Al3B3Sb4As2 (P3m1), biaxially strained by -2.4% in the (0001) plane by r²SCAN -> density of states within about 0.4 eV of the Fermi level 0.137 states/eV per atom, energy relative to the unstrained cell 13.00 meV/atom, mean in-plane stress, positive in tension -3.804 GPa
LaNiAl4Ge2 (R-3m), under biaxial strain of +2% in the (0001) plane, other dimensions fixed by r²SCAN -> lowest optical phonon at the zone centre (negative if imaginary) 77.96 cm⁻¹
NiCr2Se4 (C2/m), at 600 K by r²SCAN -> cubic forces at classical thermal displacements percent of harmonic 25, four phonon percent of heat carrying phonons scattering 13, tunnelling percent of conductivity 10
ScZrCoZn (P4mm), sheared by +1.5% between the [001] and [100] axes by PET-OMat-S (machine-learned potential) -> lowest optical phonon at the zone centre (negative if imaginary) 121.7 cm⁻¹
Nb6VFe (I4/mmm) by r²SCAN -> states at the Fermi level 0.87 per eV per atom
C13H11Br2NO3S2 (P-1) by r2SCAN+rVV10 -> volume 12 Å³/atom
cementite (iron carbide) by RPBE -> spin moment of Fe 1.96 μB
Zr5Al4 (P63/mcm) by r²SCAN -> density 5.24 g/cm³, energy above competing phases 64 meV/atom, cohesive energy 5.21 eV/atom, states at Fermi level 0.68 per eV per atom
NiSnF4 (C2) by r2SCAN+U+rVV10 -> electron mass (along b) 0.80 m_e, electron mass (at 4° from c) 1.4 m_e, electron mass (at 4° from the normal to the bc plane) 5.4 m_e
TiIrP (P21/m) by r²SCAN -> interband ε2 (3 eV) 17, interband ε2 (5 eV) 9.8
Li4MgGa (P6/mmm) by r²SCAN -> states at the Fermi level 0.35 per eV per atom
GeSi7 (I-42m), biaxially strained by +1% in the (001) plane by HSE03 -> calculated smallest direct gap 0.954 eV
Mg2SnSe4 (Fd-3m), biaxially strained by -0.8% in the (001) plane by MN15 -> calculated band gap 2.0 eV
FeMoB2 (Amm2) by r²SCAN -> density 7.661 g/cm³, mean distance to the nearest neighbour 2.037 Å, lattice constant a 3.029 Å, lattice constant b 3.096 Å, lattice constant c 8.015 Å, mean distance from the Fe site to its 6 nearest neighbours 2.236 Å
La6Ru3Ag (P21/m) by r²SCAN -> mean Bader basin volume (La) 26.8 Å³, mean Bader basin volume (Ru) 31.8 Å³, mean Bader basin volume (Ag) 35.5 Å³
Sr2PtCuN (P4/mmm) by r²SCAN -> states at the Fermi level 0.21 per eV per atom
Sr3In4Al2 (C2/m) by r²SCAN -> interband ε2 (3 eV) 13, interband ε2 (5 eV) 3.8
CaRhIrAl2 (P4/nmm) by r²SCAN -> colour CIELAB (L*) 81, colour CIELAB (a*) 0.00, colour CIELAB (b*) 2, colour CIELAB (C*) 2
V2MnB2 (Immm) by r²SCAN -> largest spin moment within a sphere 1.79 μB
zirconium molybdate (C2/m), interstitial Zr (Zr(i)) by r2SCAN+rVV10 with HSE06 band edges -> zero phonon line (hole capture at charge +3) 2.88 eV, relaxation energy (hole capture at charge +3) 1.55 eV, emission peak if radiative (hole capture at charge +3) 1.33 eV, emission width at 300 K (hole capture at charge +3) 0.76 eV
Ruddlesden-Popper Sr3Fe2O6 (I4/mmm), temp. 600 K by r2SCAN+U -> frequency below which heat is carried (50%) 75 cm-1, frequency below which heat is carried (90%) 353 cm-1
C42H30N2O2 (P-1) by r2SCAN+rVV10 shifted to the HSE06 gap -> onset of direct absorption at 1 per μm 2.78 eV, calculated onset above band gap 0.13 eV, onset of direct absorption at 10 per μm 2.78 eV, direct absorption at 589 nm 0.00 per μm, efficiency of an ideal solar cell 0.5 μm thick by direct absorption 7.0 %
Ca6GaN5 (P63/mcm), N vacancy, site 4d at 1/3 2/3 0 by DD-RSH-CAM (remark: further charges may be stable) -> transition level above valence band (+3/+2) 0.42 eV, transition level below conduction band (+3/+2) 1.68 eV, transition level above valence band (+2/+1) 1.47 eV, transition level below conduction band (+2/+1) 0.63 eV, transition level above valence band (+1/0) 2.07 eV, transition level below conduction band (+1/0) 0.03 eV
Ar(110) [Fm-3m]/SrF2(110) [Fm-3m], lattice match 3 by r2SCAN+rVV10 with HSE06 band edges -> valence offset (film less substrate) -2.39 eV, conduction offset (film less substrate) -1.05 eV
P-4m2 AlInAs2(100) [zincblende (110)] on I-42d CdGeAs2(110) by r2SCAN+rVV10 with dielectric-dependent hybrid r2SCAN band edges (remark: not checked against measurements) -> valence offset (film less substrate) -0.27 eV, conduction offset (film less substrate) 0.87 eV
Sc2S3 (C2/c), electrons by r2SCAN+SOC -> Seebeck coefficient at 300 K (doping 1e+18 per cm³) -445 μV/K, Seebeck coefficient at 300 K (doping 1e+19 per cm³) -256 μV/K, Seebeck coefficient at 300 K (doping 1e+20 per cm³) -130 μV/K, Seebeck coefficient at 300 K (doping 1e+21 per cm³) -42 μV/K
CuNi3Au3In3 (P3m1) by r²SCAN -> density 11.61 g/cm³, mean distance to the nearest neighbour 2.582 Å, lattice constant a 4.284 Å, lattice constant c 10.57 Å, mean distance from the Cu site to its 11 nearest neighbours 2.726 Å
Ga0.4375Al0.5625N/Ga0.125Al0.875N interface, coherently strained to (0001)-oriented AlN by HSE06+SOC (remark: this method failed a lab check: barrier for holes) -> hole barrier from the first layer into the second 0.272 eV
Cu3Ag (C2/m) by r²SCAN -> states at the Fermi level per eV per atom of its element (Cu 3d) 0.094, states at the Fermi level per eV per atom of its element (Ag 4d) 0.052
Na2MgCdF6 (P21/c) by r2SCAN+SOC -> valence spin splitting 0.00 meV, valence spin splitting coefficient α 0.00 eV Å, conduction spin splitting 0.00 meV, conduction spin splitting coefficient α 0.00 eV Å
film of Rh(110) [Fm-3m] on LaAlO3(10-14) [R-3c] by r2SCAN+rVV10 with HSE06 band edges (remark: this method failed a lab check: a barrier's change between two metals on one substrate) -> electron barrier 1.75 eV, hole barrier 3.50 eV
Ca5Co2N6 (C2/c) by r²SCAN -> elastic constant (C11) 172 GPa, elastic constant (C12) 73.2 GPa, elastic constant (C13) 44.5 GPa, elastic constant (C22) 143 GPa, elastic constant (C23) 69.3 GPa, elastic constant (C33) 190 GPa